DFT results

We ran r2SCAN on Hf6TcBi2 in P-62m and found that its net moment is 0.00 μB per formula unit.
When SrThO2Te in Cmcm is calculated with HSE06, the net moment is 0.00 μB per formula unit.
We ran PBEsol on MnNiSSe in Pmc21 (remark: another spin order may be lower) and found that its net moment is 3.02 μB per formula unit.
When Fe2MnSb in Cmcm is calculated with r2SCAN, the net moment is 8.78 μB per formula unit.
When MnInAl2 in P4/nmm is calculated with r2SCAN (remark: the magnetic order is undecided), the net moment is 0.31 μB per formula unit.
We ran r2SCAN on NiAs-type NbS in P63/mmc and found that its net moment is 0.00 μB per formula unit.
When HfGe8Si7 in F-43m is calculated with r2SCAN, the net moment is 0.00 μB per formula unit.
We ran r²SCAN+U+rVV10 on BeI2 in P4_2/nmc and found that its net moment is 0.00 μB per formula unit.
When KAlHF3 in Cmmm is calculated with r²SCAN+rVV10, the net moment is 0.00 μB per formula unit.
When CoNiSn3 in P-3m1 is calculated with r2SCAN, the net moment is 0.00 μB per formula unit.
We ran r2SCAN on AgInSeS in I2_12_12_1 and found that its net moment is 0.00 μB per formula unit.
When Fe3CoPdIr in P3m1 is calculated with HISS (remark: another spin order may be lower), the net moment is 12.75 μB per formula unit.